Simulation summary

tetragonal VFeAu [P4/nmm] was studied in DFT-PBEsol, where its unit cell volume equals 81.42 Å³, its number of atoms in the cell equals 6 and its volume per atom equals 13.57 Å³.

trigonal Ge₅Si₃ [P3m1] was studied in Tersoff (force field), where its unit cell volume equals 172.8 Å³, its number of formula units Z equals 1 and its volume per atom equals 21.60 Å³.

Within AM05, rhombohedral bismuth iron oxide is found to have a unit cell volume (hexagonal axes, Z = 6) of 366.3 Å³ and a volume per atom of 12.21 Å³.

Within DFT-PBE, cubic Co₅Fe₄S₈ [F-43m] is found to have a unit cell volume (Z = 4) of 955.4 Å³ and a volume per atom of 14.05 Å³.

Within DFT (r2SCAN), Li3Mn4O8 [C2/m] is found to have a unit cell volume (Z = 2) of 285.9 Å³.

Within hybrid DFT (HSE06), CaPt3B [P4mm] is found to have a unit cell volume (Z = 1) of 78.20 Å³.

Within hybrid DFT (HSE06), Ru6Al5Si [Cmmm] is found to have a unit cell volume (Z = 2) of 310.0 Å³.

monoclinic Nd₅Er₉Pt₆ [Cm] was studied in DFT (r2SCAN), where its unit cell volume equals 1078 Å³ and its number of atoms in the cell equals 40.